| crystal | space group | system | method | remark | result |
|---|---|---|---|---|---|
| V8Cr | I4/mmm | (100) surface, 17.7 Å film | DFT-PBEsol | - | electronic DOS in a window of about ±0.2 eV centered on the Fermi energy 1.331 states/eV per atom |
| Cu5SnSi | P4/mmm, #123 | - | TPSS | - | electronic DOS in a window of about ±0.2 eV centered on the Fermi energy 0.291 states/eV per atom |
| WIrRh(010) surface | P21/m, #11 | 8.7 Å thick film | r2SCAN+SOC | - | electronic DOS in a window of about ±0.2 eV centered on the Fermi energy 1.004 states/eV per atom |
| UFe2Si2 | I4/mmm, #139 | +2.25% (001) biaxial strain, out-of-plane dimension fixed | PBEsol+SOC | - | electronic DOS in a window of about ±0.2 eV centered on the Fermi energy 1.157 states/eV per atom; maximum local spin moment 0.697 Bohr magnetons; max. abs. orbital moment on a single atom 0.928 Bohr magnetons |
| BaCrS2(100) surface | P4/nmm, #129 | 4.5 Å thick film | DFT-PBEsol | - | electronic DOS in a window of about ±0.2 eV centered on the Fermi energy 0.454 states/eV per atom; spin polarization near the Fermi level 100 %; maximum local spin moment 3.289 Bohr magnetons |
| MoVB4 | Immm, #71 | - | DFT-PBEsol | - | electronic DOS in a window of about ±0.2 eV centered on the Fermi energy 0.447 states/eV per atom; shear modulus (VRH average) 203.2 GPa; polycrystalline Young's modulus (Hill) 500.9 GPa; direction-averaged Drude plasma frequency 6.485 eV; direction-averaged resistivity scaling figure of merit (ρ_0λ) 6.616 10⁻¹⁶ Ω m²; Poisson's ratio (Voigt–Reuss–Hill average) 0.232 |
| ZrV4W | F-43m, #216 | - | DFT (LDA) | - | electronic DOS in a window of about ±0.2 eV centered on the Fermi energy 1.382 states/eV per atom |
| BaSbAs | Amm2, #38 | 1.5 GPa | DFT-HSE06 | doubtful | electronic DOS in a window of about ±0.2 eV centered on the Fermi energy 0.237 states/eV per atom |
| ScY3Ag2 | P4/mmm, #123 | in the unit cell of LaY3Ag2 | WC | - | electronic DOS in a window of about ±0.2 eV centered on the Fermi energy 1.296 states/eV per atom |
| ScRhSnAl4 | P4/mmm, #123 | in the unit cell of ScRhGaAl4 | DFT-r2SCAN | - | electronic DOS in a window of about ±0.2 eV centered on the Fermi energy 0.275 states/eV per atom; shear modulus (VRH average) 66.15 GPa; polycrystalline Young's modulus (Hill) 170.8 GPa; c11 249.4 GPa; c12 71.01 GPa; c13 84.02 GPa |
| Ru3Ge | P63/mmc, #194 | - | DFT-HSE06 | - | electronic DOS in a window of about ±0.2 eV centered on the Fermi energy 0.962 states/eV per atom; c11 330.5 GPa; c12 299.7 GPa; c13 215.3 GPa; c33 497.4 GPa; c44 -7.67 GPa |
| Mn8Sn | I4/mmm, #139 | uniaxial ε_[001] = +2%, ε_⊥ = 0 | optB86b-vdW | - | electronic DOS in a window of about ±0.2 eV centered on the Fermi energy 1.259 states/eV per atom |
| ScZrIn | I4mm, #107 | - | DFT-HSE06 | - | electronic DOS in a window of about ±0.2 eV centered on the Fermi energy 0.513 states/eV per atom; average electron speed at the Fermi level 4.489 10⁵ m/s |
| Ni4GaAlSn2 | Pmmm, #47 | - | DFT-PBEsol | - | electronic DOS in a window of about ±0.2 eV centered on the Fermi energy 0.310 states/eV per atom; shear modulus (VRH average) 41.48 GPa; polycrystalline Young's modulus (Hill) 113.8 GPa; Poisson's ratio (Voigt–Reuss–Hill average) 0.372; isotropic aggregate V_P 4.839 km s⁻¹; polycrystalline transverse sound velocity 2.188 km s⁻¹ |
| Y5AgIn4 | P4/mmm, #123 | - | TPSS | - | electronic DOS in a window of about ±0.2 eV centered on the Fermi energy 0.731 states/eV per atom |
| VS2 | P63mc, #186 | - | optB88-vdW | - | electronic DOS in a window of about ±0.2 eV centered on the Fermi energy 0.589 states/eV per atom; spin polarization near the Fermi level 4.05 %; maximum local spin moment 0.576 Bohr magnetons |